DFT results

r2SCAN, harmonic predicts that CaSn5O11 [Cmcm, No. 63] has a top of the phonon spectrum by r2SCAN of 821 cm⁻¹, a lowest frequency by r2SCAN among the waves that double the primitive cell (negative if imaginary) of 25.5 cm⁻¹ and a ratio of the lowest phonon gap's upper edge to its lower (1 if there is no gap) by r2SCAN of 1.